First-principles data

DFT-r2SCAN gives zinc-blende AlP a unit cell volume (Z = 4) of 164.4 Å³.
DFT-HSE06 predicts that CrAs₂ (P6₃/mmc, No. 194) has a unit cell volume (6 atoms) of 99.07 Å³ and a volume per atom of 16.51 Å³.
DFT-r2SCAN predicts that Lu₂PdAg (P4/mmm, No. 123) has a unit cell volume (4 atoms) of 84.18 Å³ and a volume per atom of 21.04 Å³.
DFT-PBEsol gives BaSrZr₂O₆ (R3m, No. 160) a unit cell volume (hexagonal axes) of 432.2 Å³ and a number of formula units Z of 3.
r2SCAN+rVV10 gives Ni₂HfZrS₆ (R3m, No. 160) a unit cell volume (hexagonal axes) of 597.0 Å³ and a number of formula units Z of 3.
r2SCAN+rVV10 gives In31Bi29O (Cm) a unit cell volume of 3683 Å³, a number of formula units Z of 2 and a volume per atom of 30.19 Å³.
rigid-ion Morse (force field) predicts that Mg2SiGeO6 (Cm) has a unit cell volume of 213.2 Å³, a number of atoms in the cell of 20 and a volume per atom of 10.66 Å³.
PET-OMat-S (machine-learned potential) gives VAs4 (C2/c) a unit cell volume (Z = 4) of 397.7 Å³.